First-principles data

vanadium(IV) oxide (P6₃mc, no. 186)
functional: BEEF-vdW
conventional cell volume: 70.74 Å³
number of formula units Z: 2

CaMg₂I₆ (C2/m, no. 12)
functional: rVV10
volume of the unit cell: 660.2 Å³
number of formula units Z: 2
volume per atom: 36.68 Å³

FeBaSO (P2₁/m, no. 11)
functional: DFT-PBEsol
remark: doubtful: it relaxed to a cell whose proportions differ from the given one's by over 8%
conventional cell volume (Z = 2): 146.8 Å³

WTiO₅ (Pm, no. 6)
functional: MACE-MPA-0 (machine-learned potential)
volume of the unit cell (Z = 2): 174.7 Å³
volume per atom: 12.48 Å³

RbSnTe2 (I4/mcm)
functional: DFT-PBEsol
unit-cell volume: 562.7 Å³
number of atoms in the cell: 16
volume per atom: 35.17 Å³

RuHfBa₂O₆ (Fm3̄m, no. 225)
functional: DFT (r2SCAN)
unit cell volume: 543.6 Å³
number of formula units Z: 4

MnNiSb₂O₈ (Cmmm, no. 65)
functional: PET-OMat-S (machine-learned potential)
cell volume V (24 atoms): 266.7 Å³

Al₇Y₂NaC₇ (R3m, no. 160)
functional: DFT (r2SCAN)
volume of the conventional unit cell (hexagonal axes, 51 atoms): 666.6 Å³

L10 PdNi
functional: PET-OMat-S (machine-learned potential)
volume of the conventional unit cell: 26.34 Å³
number of atoms in the cell: 2

HgTaNi2 (P4/mmm)
functional: HSEsol
cell volume V: 57.74 Å³
number of atoms in the cell: 4

ruthenium metal (Fm3̄m, no. 225)
functional: DFT (r2SCAN)
conventional cell volume: 54.42 Å³
number of atoms in the cell: 4
volume per atom: 13.61 Å³

Zn₂BaLi₆ (P3̄m1, no. 164)
functional: DFT (r2SCAN)
unit-cell volume (Z = 1): 203.0 Å³
volume per atom: 22.55 Å³

SnHgNAs (P3m1, no. 156)
functional: DFT (LDA)
volume of the conventional unit cell (Z = 1): 85.62 Å³

BaSrPd2Rh4In8 (P2/m)
functional: DFT (r2SCAN)
conventional cell volume: 358.0 Å³
number of atoms in the cell: 16

Ga2Al2B3P7 (Imm2)
functional: PBE0
volume of the conventional unit cell (28 atoms): 455.0 Å³

Ga₂InAs₃ (Imm2, no. 44)
functional: DFT (r2SCAN)
conventional cell volume (Z = 2): 294.7 Å³
volume per atom: 24.56 Å³

CaSc2ZrO6 (R32)
functional: DFT-PBEsol
volume of the conventional unit cell (hexagonal axes): 364.8 Å³
number of atoms in the cell: 30
volume per atom: 12.16 Å³

NbTa₂VC₄ (Pmm2, no. 25)
functional: r2SCAN+rVV10
cell volume V (Z = 1): 85.40 Å³

TlLu₃C (Pm3̄m, no. 221)
functional: DFT-PBEsol
conventional cell volume (5 atoms): 105.0 Å³
volume per atom: 21.00 Å³

LiNiAsH (P-6m2)
functional: DFT (r2SCAN)
cell volume (4 atoms): 45.16 Å³
volume per atom: 11.29 Å³

Ti₃ZrO₈ (Cmmm, no. 65)
functional: SevenNet-l3i5 (machine-learned potential)
conventional cell volume (24 atoms): 272.3 Å³

IrCo₄Fe (P6̄m2, no. 187)
functional: DFT (r2SCAN)
unit cell volume: 70.74 Å³
number of formula units Z: 1
volume per atom: 11.79 Å³

Nb3Te5 (P1)
functional: r2SCAN+rVV10
volume of the unit cell: 408.2 Å³
number of atoms in the cell: 16

PtNaH₂ (P4/mmm, no. 123)
functional: DFT (r2SCAN)
cell volume V: 44.48 Å³
number of formula units Z: 1